Simulation summary

According to HSE06 + SOC, monoclinic Al3 As1 Te3 (Cm, No. 8) has a σ/τ in the direction of maximum conductivity at zero doping and T = 600 K of 0.00025 ×10¹⁸ per Ω m s, a σ/τ in the direction of maximum conductivity at zero doping and T = 900 K of 0.018 ×10¹⁸ per Ω m s, an undoped electrical conductivity over relaxation time along the second principal axis at 600 K of 0.00021 ×10¹⁸ per Ω m s, an undoped electrical conductivity over relaxation time along the second principal axis at 900 K of 0.014 ×10¹⁸ per Ω m s, a smallest principal value of intrinsic σ/τ at 600 K of 6.1e-05 ×10¹⁸ per Ω m s and a smallest principal value of intrinsic σ/τ at 900 K of 0.0041 ×10¹⁸ per Ω m s.
At the r2SCAN + SOC level, monoclinic Ir1 Nb1 O6 Sr2 (C2/m, No. 12) (remark: The undoped crystal's own electrons and holes change the coefficient by 10 μV/K or more up to 10¹⁸ per cm³ at 900 K, and the second set's often at heavier doping and lower temperature too. Those values hang on the gap, and on giving electrons and holes the same relaxation time. r2SCAN usually makes a gap too narrow. HSE06 gives these bands a gap of 2.55 eV) shows a σ/τ in the direction of maximum conductivity at zero doping and T = 900 K of 0.0058 ×10¹⁸ per Ω m s, an undoped electrical conductivity over relaxation time along the second principal axis at 900 K of 0.0029 ×10¹⁸ per Ω m s and a smallest principal value of intrinsic σ/τ at 900 K of 0.0028 ×10¹⁸ per Ω m s.
According to r2SCAN + SOC, monoclinic Ag2 O9 Ti4 (C2/m, No. 12) has an electrical conductivity per relaxation time σ/τ of the undoped material at 900 K of 4.9e-05 ×10¹⁸ per Ω m s.
At the r2SCAN + SOC level, Ga4Sb3As (P-43m) (remark: The undoped crystal's own electrons and holes change the coefficient by 10 μV/K or more up to 10¹⁹ per cm³ at 300 K, up to 10¹⁹ at 600 K and up to 10²⁰ at 900 K, and the second set's often at heavier doping and lower temperature too. Those values, of which some even have their sign reversed, hang on the overlap, and on giving electrons and holes the same relaxation time. r2SCAN can close a real gap. HSE06 gives these bands a gap of 0.27 eV) shows an electrical conductivity per relaxation time σ/τ of the undoped material at 300 K of 1.2 ×10¹⁸ per Ω m s, an electrical conductivity per relaxation time σ/τ of the undoped material at 600 K of 2.4 ×10¹⁸ per Ω m s and an electrical conductivity per relaxation time σ/τ of the undoped material at 900 K of 4.1 ×10¹⁸ per Ω m s.
According to r2SCAN + SOC, Rb2S3 (Cmc21) has an undoped conductivity σ along lattice vector a divided by scattering time τ at 900 K of 0.0013 ×10¹⁸ per Ω m s, a σ_b/τ (undoped, 900 K) of 0.00010 ×10¹⁸ per Ω m s and a σ_c/τ (undoped, 900 K) of 0.00066 ×10¹⁸ per Ω m s.
According to HSE06 + SOC, Ag3AsS3 (R3c) has an electrical conductivity per relaxation time σ/τ of the undoped material at 900 K of 5.2e-05 ×10¹⁸ per Ω m s.
According to HSE06 + SOC, PbHfS3 (Pnma) has an undoped conductivity σ along lattice vector a divided by scattering time τ at 900 K of 4.9e-05 ×10¹⁸ per Ω m s, a σ_b/τ (undoped, 900 K) of 5e-05 ×10¹⁸ per Ω m s and a σ_c/τ (undoped, 900 K) of 6.1e-06 ×10¹⁸ per Ω m s.
At the r2SCAN + SOC level, monoclinic Al1 Cu2 In1 S2 Se2 (C2, No. 5) (remark: The undoped crystal's own electrons and holes change the coefficient by 10 μV/K or more up to 10¹⁸ per cm³ at 900 K, and the second set's often at heavier doping and lower temperature too. Those values hang on the gap, and on giving electrons and holes the same relaxation time. r2SCAN usually makes a gap too narrow. HSE06 gives these bands a gap of 1.71 eV) shows a σ/τ in the direction of maximum conductivity at zero doping and T = 600 K of 0.0010 ×10¹⁸ per Ω m s, a σ/τ in the direction of maximum conductivity at zero doping and T = 900 K of 0.038 ×10¹⁸ per Ω m s, an undoped electrical conductivity over relaxation time along the second principal axis at 600 K of 0.00094 ×10¹⁸ per Ω m s, an undoped electrical conductivity over relaxation time along the second principal axis at 900 K of 0.035 ×10¹⁸ per Ω m s, a smallest principal value of intrinsic σ/τ at 600 K of 0.00089 ×10¹⁸ per Ω m s and a smallest principal value of intrinsic σ/τ at 900 K of 0.033 ×10¹⁸ per Ω m s.
According to r2SCAN + SOC, hexagonal F1 P3 Sr5 (P6_3/mcm, No. 193) has an electrical conductivity per relaxation time σ/τ of the undoped material at 900 K of 0.0046 ×10¹⁸ per Ω m s.
At the r2SCAN + SOC level, rocksalt NdN (remark: The undoped crystal's own electrons and holes change the coefficient by 10 μV/K or more up to 10¹⁹ per cm³ at 300 K, up to 10²⁰ at 600 K and up to 10²⁰ at 900 K, and the second set's often at heavier doping and lower temperature too. Those values, of which some even have their sign reversed, hang on the gap, and on giving electrons and holes the same relaxation time. r2SCAN usually makes a gap too narrow. In the DFT code and without spin-orbit coupling, HSE06 gives these bands a gap of 0.58 eV) shows an electrical conductivity per relaxation time σ/τ of the undoped material at 300 K of 0.59 ×10¹⁸ per Ω m s, an electrical conductivity per relaxation time σ/τ of the undoped material at 600 K of 4.0 ×10¹⁸ per Ω m s and an electrical conductivity per relaxation time σ/τ of the undoped material at 900 K of 10 ×10¹⁸ per Ω m s.
According to HSE06 + SOC, monoclinic Ba1 P3 (C2/m, No. 12) has a σ/τ in the direction of maximum conductivity at zero doping and T = 600 K of 0.00021 ×10¹⁸ per Ω m s, a σ/τ in the direction of maximum conductivity at zero doping and T = 900 K of 0.016 ×10¹⁸ per Ω m s, an undoped electrical conductivity over relaxation time along the second principal axis at 600 K of 9.3e-05 ×10¹⁸ per Ω m s, an undoped electrical conductivity over relaxation time along the second principal axis at 900 K of 0.0076 ×10¹⁸ per Ω m s, a smallest principal value of intrinsic σ/τ at 600 K of 4.9e-05 ×10¹⁸ per Ω m s and a smallest principal value of intrinsic σ/τ at 900 K of 0.0041 ×10¹⁸ per Ω m s.
At the HSE06 + SOC level, monoclinic Na1 Sb1 (P2_1/c, No. 14) shows an electrical conductivity per relaxation time σ/τ of the undoped material at 600 K of 0.0014 ×10¹⁸ per Ω m s and an electrical conductivity per relaxation time σ/τ of the undoped material at 900 K of 0.043 ×10¹⁸ per Ω m s.
According to HSE06 + SOC, scheelite-type AgIO4 has an electrical conductivity per relaxation time σ/τ of the undoped material at 900 K of 0.00078 ×10¹⁸ per Ω m s.
At the r2SCAN + SOC level, CaMg5Bi4 (P-3m1) (remark: The undoped crystal's own electrons and holes change the coefficient by 10 μV/K or more up to 10¹⁹ per cm³ at 300 K, up to 10²⁰ at 600 K and up to 10²⁰ at 900 K, and the second set's often at heavier doping and lower temperature too. Those values, of which some even have their sign reversed, hang on the gap, and on giving electrons and holes the same relaxation time. r2SCAN usually makes a gap too narrow. HSE06 gives these bands no gap) shows an undoped conductivity σ along lattice vector a divided by scattering time τ at 300 K of 0.84 ×10¹⁸ per Ω m s, an undoped conductivity σ along lattice vector a divided by scattering time τ at 600 K of 3.6 ×10¹⁸ per Ω m s, an undoped conductivity σ along lattice vector a divided by scattering time τ at 900 K of 7.6 ×10¹⁸ per Ω m s, a σ_c/τ (undoped, 300 K) of 1.6 ×10¹⁸ per Ω m s, a σ_c/τ (undoped, 600 K) of 3.8 ×10¹⁸ per Ω m s and a σ_c/τ (undoped, 900 K) of 5.7 ×10¹⁸ per Ω m s.
At the r2SCAN + SOC level, trigonal Ag2 Ba1 S2 (P-3m1, No. 164) shows an undoped conductivity σ along lattice vector a divided by scattering time τ at 900 K of 0.0016 ×10¹⁸ per Ω m s and a σ_c/τ (undoped, 900 K) of 0.0015 ×10¹⁸ per Ω m s.
According to HSE06 + SOC, monoclinic Al2 In1 Sb3 (Cc, No. 9) has a σ/τ in the direction of maximum conductivity at zero doping and T = 900 K of 0.0023 ×10¹⁸ per Ω m s, an undoped electrical conductivity over relaxation time along the second principal axis at 900 K of 0.0021 ×10¹⁸ per Ω m s and a smallest principal value of intrinsic σ/τ at 900 K of 0.0020 ×10¹⁸ per Ω m s.